Rb2WCl6 (C2/m) was studied in r²SCAN+U+rVV10, where its magnetic moment equals 0.00 μB/atom.
Au2AgNiIn2 (C2) ((010) plane strained biaxially by +3%, remaining dimensions unchanged) was studied in PET-OMat-S (machine-learned potential), where its strain energy equals 17.76 meV atom⁻¹ and its mean in-plane normal stress in the tension-positive convention equals 4.555 GPa.